tetragonal Mo2N (space group I41/amd, no. 141); revPBE; spin moment of Mo: 0.00 μB